First-principles data

VUB4 [Pbam, #55] by DFT (r2SCAN) → B 2p orbital occupancy per atom 2.4, DOS-weighted average of E − EF over occupied B 2p states -4.26 eV